- orthorhombic C4MoTa2W (Amm2): PET-OMat-S (machine-learned potential) unit cell volume 176.1 Å³, number of atoms in the cell 16, volume per atom 11.00 Å³
- tetragonal Al2Cu4MgV (P4/mmm): DFT-r2SCAN unit cell volume (Z = 1) 106.8 Å³
- tetragonal Pd4Ti4Zn (I4/mmm): DFT-PBEsol unit cell volume (Z = 2) 268.9 Å³
- cubic Cl3NaTl (Fm-3m): DFT-r2SCAN unit cell volume 1345 Å³, number of formula units Z 8, volume per atom 33.63 Å³
- hexagonal Re2S3Se (P-6m2): rev-vdW-DF2 unit cell volume (12 atoms) 216.0 Å³
- body-centered cubic Ag: DFT-PBEsol unit cell volume 33.51 Å³, number of atoms in the cell 2
- monoclinic Al2AuIS3 (Cm): PET-MAD-S 1.6 (machine-learned potential) unit cell volume (14 atoms) 338.2 Å³
- D022 Al3Mo: EAM (force field) (remark: doubtful: it relaxed to a cell whose proportions differ from the given one's by over 8%) unit cell volume 136.1 Å³, number of atoms in the cell 8, volume per atom 17.01 Å³
- wolframite-type MgMoO4: DFT-PBEsol unit cell volume (12 atoms) 130.1 Å³, volume per atom 10.84 Å³
- orthorhombic InLiP2Y (Pmmm): DFT-PBEsol unit cell volume 93.14 Å³, number of formula units Z 1
- tetragonal FN3Pa2 (P4_2/mcm): DFT-r2SCAN unit cell volume 163.2 Å³, number of atoms in the cell 12, volume per atom 13.60 Å³
- tetragonal CdMgN2Rh2 (P4/mmm): DFT-HSE06 unit cell volume 81.60 Å³, number of formula units Z 1
- L11 CuPt (R-3m): MACE-MPA-0 (machine-learned potential) unit cell volume (hexagonal axes, Z = 3) 83.94 Å³
- rhombohedral C3N2Sc6 (R-3m): DFT-HSE06 unit cell volume (hexagonal axes) 505.6 Å³, number of formula units Z 3, volume per atom 15.32 Å³
- tetragonal CaCu18Pt10Zn3 (P4/mmm): DFT-r2SCAN unit cell volume 426.6 Å³, number of formula units Z 1
- tetragonal GeMo2SiTi2 (P4mm): MACE-MPA-0 (machine-learned potential) unit cell volume 94.38 Å³, number of formula units Z 1
- hexagonal CoGeMn (P6_3/mmc): MACE-MPA-0 (machine-learned potential) unit cell volume 75.58 Å³, number of atoms in the cell 6, volume per atom 12.60 Å³
- monoclinic CrCuF7 (C2/m): r2SCAN+U+rVV10 unit cell volume 416.9 Å³, number of formula units Z 4, volume per atom 11.58 Å³
- tetragonal Au2CaSn7 (I4/mmm): DFT-r2SCAN unit cell volume 524.8 Å³, number of formula units Z 2, volume per atom 26.24 Å³
- CsRbGeI6 (F-43m): MACE-MPA-0 (machine-learned potential) unit cell volume 1586 Å³, number of formula units Z 4
- tetragonal CdMn2Si (P4/mmm): optPBE-vdW unit cell volume (4 atoms) 56.71 Å³
- tetragonal SiTaZr (I4/mmm): PET-OMAD-S (machine-learned potential) unit cell volume 213.3 Å³, number of atoms in the cell 12
- CdZn5Se4Te2 (P31m): DFT-r2SCAN unit cell volume 307.1 Å³, number of atoms in the cell 12
- Ag3CuCo2Sn2 (Amm2): PET-OMat-S (machine-learned potential) unit cell volume 264.3 Å³, number of atoms in the cell 16, volume per atom 16.52 Å³
- monoclinic PtRu6 (C2/m): PET-OMAD-S (machine-learned potential) unit cell volume (14 atoms) 189.9 Å³, volume per atom 13.57 Å³
- rhombohedral Cu4PSi (R-3m): DFT-r2SCAN unit cell volume (hexagonal axes, Z = 3) 244.6 Å³
- TaRuPt4Si (P4/mmm): DFT-r2SCAN unit cell volume 106.8 Å³, number of formula units Z 1
- cubic Ba2O6SeSr (Fm-3m): optB88-vdW unit cell volume (Z = 4) 615.1 Å³
- Tl3PO4 (P63): DFT-HSE06 unit cell volume (16 atoms) 347.8 Å³
- orthorhombic Hf2N4Si (Pca2_1): DFT-r2SCAN unit cell volume (Z = 8) 677.6 Å³, volume per atom 12.10 Å³
- rocksalt HfN: DFT-PBE unit cell volume (Z = 4) 92.09 Å³
- monoclinic MoO5Sr2 (P2_1/c): DFT-r2SCAN unit cell volume 883.8 Å³, number of atoms in the cell 64